First-principles data

At the PBEsol+DMFT level, hexagonal Sc$_{2}$TiO in P6$_{3}$/mmc, no. 194 (lattice parameters set to Sc$_{2}$ZrO values) shows a Sommerfeld coefficient of 13.328 mJ/(mol K²).